| compound | symmetry | method | unit-cell volume (Z = 1) [Å³] |
|---|---|---|---|
| Hf<sub>3</sub>GeO<sub>8</sub> | P-43m | DFT-r2SCAN | 127.8 |